At the r²SCAN level, CuEuFTe (P4/nmm) shows a net magnetic moment of 7.0 μB/formula unit.